DFT results

* orthorhombic Pt$_{3}$SiGe (Cmcm): HSE computed bandgap energy 0.0 eV
* rhombohedral Cs$_{2}$LiMo$_{3}$F$_{12}$ (R$\bar{3}$m): HSE computed bandgap energy 3.5 eV
* Ta4C2SbP (P-6m2): r²SCAN computed bandgap energy 0.0 eV
* LaRuSn, (001) film, about 10 Å thick (on the ordered crystal's own axes), with Lu for the outermost La: HSE computed bandgap energy 0.0 eV